Calculated properties

Crystal  Space group  Method  Remark  Energy relative to the composition-weighted average of La2NiZnC and La2NiZnB in their P4/mmm forms [meV per atom]
La4Ni2Zn2BC  I4/mmm  optB86b-vdW  doubtful: the cell and its end members may not have kept one structure  -10.34